DFT results

Calculations on ZrTiS$_4$ (P$\bar{4}$m2, No. 115) with DFT (r2SCAN) yield a unit-cell volume of 117.5 Å³ and a number of formula units Z of 1.